HfGeO4 (Cmmm) by r2SCAN meta-GGA => r2SCAN high-frequency relative permittivity 4.32
Cd₃BeTe₄ (I-42m, no. 121) by r2SCAN meta-GGA => r2SCAN high-frequency relative permittivity 7.44
Sm₃GaO₆ (Cmc2₁, no. 36) by r2SCAN meta-GGA => r2SCAN high-frequency relative permittivity 3.97